Simulation summary

- BiSb3SeTe5, neutral Bi-on-Te antisite defect (site 3 of 5) in a sheet, 20-atom supercell: r²SCAN (remark: doubtful) electron work function 4.97 eV
- ZrTi2 (10-12) (P6/mmm): r²SCAN electron work function 3.66 eV
- Co4Ni3 (Immm), (001) surface, ending in Co over Co: r²SCAN electron work function 4.44 eV
- Sc3AuGa5 (10-10) (P-62m), top layer half a layer of ScAuGa, then Ga: r²SCAN electron work function 4.07 eV
- WMoO4 (01-1) (P-1): r²SCAN electron work function 4.06 eV
- Hf5CuSn3 (11-20) (P63/mcm): GGA-PBEsol electron work function 4.30 eV
- Zr2TaGe2 (P4/mbm), (101) surface, 9.9 Å film: r²SCAN+SOC electron work function 3.78 eV
- TiIr2 (011) (Immm): r²SCAN electron work function 2.72 eV
- Nd3TlN (Pm-3m), (211) surface: r²SCAN electron work function 2.73 eV
- Sc3ZrSb4 (110) (Cmmm), top layer half a layer of Sc, then 2 Sb: r²SCAN+rVV10 electron work function 2.46 eV
- Sc2HfB6 (10-10) (P6/mmm), 18.8 Å slab: HSE electron work function 3.74 eV
- Ba6Bi3O (Cmc21), (110) surface, ending in Ba over Bi and Ba: r²SCAN+rVV10 electron work function 2.81 eV
- SrRuRhSi2 (100) (I-4m2), 6.2 Å slab: GGA-PBEsol electron work function 3.94 eV
- Sc3ZnN (110) (Cmcm), 6.3 Å slab: GGA-PBEsol electron work function 2.73 eV
- LaIn3 (111) (Pm-3m), top layer LaIn3, then LaIn3: r²SCAN electron work function 3.63 eV
- Sr3Au4Si4 (100) (Immm), top layer Sr3Au4Si4, then Sr3Au4Si4: r²SCAN electron work function 3.56 eV
- Pd6Ag5Sn (P2/m), (121) surface: RPBE electron work function 4.51 eV
- V8Cr (101) (I4/mmm), 8.4 Å slab: GGA-PBEsol electron work function 3.90 eV
- Zr8Au (I4/mmm), (110) surface, 13.5 Å film: HSE electron work function 3.74 eV
- Mg15Si (10-11) (P-6m2), top layer 4 Mg, then Mg3Si: r²SCAN electron work function 3.76 eV
- GdFe2B2 (100) (I4/mmm), 5.4 Å slab: HISS electron work function 3.74 eV
- TiHgGa2 (111) (P4/mmm): r²SCAN electron work function 4.45 eV
- Ba3NTe (211) (Pm-3m): r²SCAN electron work function 2.33 eV
- tsumoite (BiTe), (0001)-oriented surface: optB86b-vdW electron work function 4.72 eV
- Ti4AlC3 (10-12) (P63/mmc): r²SCAN electron work function 3.50 eV
- Zr3Se (P42/n), (100) surface, ending in Zr over Se: r²SCAN electron work function 3.26 eV
- Ba2CaNbO6 (C2/m), (010) surface, 11.9 Å film: EV93 electron work function 4.90 eV
- NiSi3P3 (P21), (100) surface, ending in half a plane of Si over SiP: r²SCAN electron work function 5.28 eV
- InTe3 (P4/nmm), (114) surface: r²SCAN+rVV10 electron work function 4.41 eV
- GaAlO2 (0001) (R-3m): r²SCAN electron work function 4.24 eV
- tetragonal Mo2N (105): r²SCAN electron work function 3.83 eV [measured: Mo2N (phase not stated): work function 5.33 eV]
- ErZnAl (0001) (P63/mmc), top layer Er, then ZnAl: r²SCAN electron work function 2.74 eV